First-principles data

triclinic C14H18N12O8Zn (P-1) was studied in r2SCAN+rVV10, where its bulk modulus equals 15 GPa.
Within r2SCAN meta-GGA, rhombohedral Nb4W2CoCu (R-3m) is found to have a bulk modulus of 205 GPa.
orthorhombic TiMo2B4 (Immm) was studied in DFT (PBEsol), where its bulk modulus equals 306 GPa.
Within HSE06 hybrid DFT, tetragonal CaSn2As (P4/mmm) is found to have a bulk modulus of 51 GPa.
orthorhombic Hf4ReZn3 (Pmmm) was studied in DFT (PBEsol), where its bulk modulus equals 141 GPa.
orthorhombic Y2PdCuAl4 (Amm2) was studied in r2SCAN meta-GGA, where its bulk modulus equals 94 GPa.
rhombohedral Bi2TeS2 (R3m) was studied in r2SCAN+rVV10, where its bulk modulus equals 34 GPa.
La2CrSbO7 (Imma) was studied in r2SCAN+U, where its bulk modulus equals 175 GPa.
Within r2SCAN+U, orthorhombic TlMnZrF7 (Cmcm) is found to have a bulk modulus of 70 GPa.
Within r2SCAN meta-GGA, trigonal LaMgCu2Si2 (P-3m1) is found to have a bulk modulus of 95 GPa.
CaCd2Se3 (Imm2) was studied in r2SCAN+rVV10, where its bulk modulus equals 47 GPa.
Within DFT (PBEsol), TaNbN2 (P-62m) is found to have a bulk modulus of 351 GPa.